{"compound": "Ni5Pt2Cu", "space_group": "I4/mmm", "method": "r²SCAN", "resistivity × MFP, worst axis [×10⁻¹⁶ Ω m²]": 8.89, "spin polarisation of the current [%]": 39}